Computed values

r²SCAN run on Ga2InY (P4/mmm) finished: distance to the convex hull = 69 meV atom⁻¹, atomization energy per atom = 3.56 eV atom⁻¹, Fermi-level density of states = 0.37 per eV per atom, γ_band = 3.48 mJ/(mol K²), calculated density = 6.79 g/cm3
r²SCAN run on RbGa3Se2O6F6 (P63mc) finished: vibrational entropy at 50 K = 50 J/(mol K), vibrational entropy at 100 K = 131 J/(mol K), vibrational entropy at 200 K = 292 J/(mol K), vibrational entropy at 298 K = 419 J/(mol K), vibrational entropy at 600 K = 693 J/(mol K), vibrational entropy at 1000 K = 913 J/(mol K)